SiGe (P63/mmc, No. 194) | PW91 | unit cell volume 75.16 Å³ | number of formula units Z 2
SmMgCo (Cmcm, No. 63) | DFT (r2SCAN) | unit cell volume 272.6 Å³ | number of atoms in the cell 12
Na2Ag5Zn5 (Pmmm, No. 47) | DFT (r2SCAN) | unit cell volume 220.1 Å³ | number of formula units Z 1 | volume per atom 18.34 Å³
NiPtSi2 (Pmn21, No. 31) | BEEF-vdW | unit cell volume (8 atoms) 111.6 Å³
WZrN2 (Pmma, No. 51) | DFT (r2SCAN) | unit cell volume 88.95 Å³ | number of formula units Z 2
ZrSSe (P3m1, No. 156) | r²SCAN+D3(BJ) | unit cell volume 72.30 Å³ | number of atoms in the cell 3 | volume per atom 24.10 Å³
YScO3 (P63/mmc) | MACE-MPA-0 (machine-learned potential) | unit cell volume 138.6 Å³ | number of formula units Z 2
alpha-Na2CuP2O7 | DFT (r2SCAN) | unit cell volume (48 atoms) 601.9 Å³
Au4Zn3Al5 (P-43m) | DFT (r2SCAN) | unit cell volume (12 atoms) 217.2 Å³
CsRbTe (P-62m, No. 189) | DFT-PBEsol | unit cell volume 423.2 Å³ | number of atoms in the cell 9
GaAlS3 (Cm, No. 8) | DFT-PBE | unit cell volume 390.7 Å³ | number of formula units Z 4 | volume per atom 19.53 Å³
FeSiO3 (Pbca) | PBE+U | unit cell volume (80 atoms) 929.6 Å³ | volume per atom 11.62 Å³
LiMg2Zn (Fm-3m) | LAK | unit cell volume 290.1 Å³ | number of atoms in the cell 16
Sr4PbO5 (C2/m, No. 12) | r²SCAN+rVV10 | unit cell volume 341.2 Å³ | number of formula units Z 2 | volume per atom 17.06 Å³
NaLiZrF6 (P312, No. 149) | DFT (r2SCAN) | unit cell volume 111.1 Å³ | number of formula units Z 1 | volume per atom 12.35 Å³
DyWN3 (Pna21, No. 33) | DFT (r2SCAN) | unit cell volume (Z = 4) 240.0 Å³ | volume per atom 12.00 Å³
Mn2FeZn (P4/mmm, No. 123) | hybrid DFT (HSE06) (remark: doubtful: it relaxed to a cell whose proportions differ from the given one's by over 8%) | unit cell volume 59.63 Å³ | number of atoms in the cell 4 | volume per atom 14.91 Å³
ilmenite-type MgSnO3 (R-3) | DFT (r2SCAN) | unit cell volume (hexagonal axes) 338.5 Å³ | number of formula units Z 6
MgMoSe4 (P2/c, No. 13) | DFT (r2SCAN) | unit cell volume 282.6 Å³ | number of atoms in the cell 12 | volume per atom 23.55 Å³
ordered YSe1.5S0.5 (P1, No. 1) | DFT (r2SCAN) | unit cell volume (6 atoms) 154.1 Å³
ZrPtGa (P-62c, No. 190) | DFT (r2SCAN) | unit cell volume 315.9 Å³ | number of atoms in the cell 18
copper dichromate (C2/c, No. 15) | r²SCAN+U | unit cell volume (40 atoms) 613.2 Å³ | volume per atom 15.33 Å³
Sr2SnTiO6 (I4/m) | DFT-PBEsol | unit cell volume 249.4 Å³ | number of formula units Z 2 | volume per atom 12.47 Å³
Zn2GaAl3O8 (Cm, No. 8) | DFT-PBEsol | unit cell volume 281.8 Å³ | number of formula units Z 2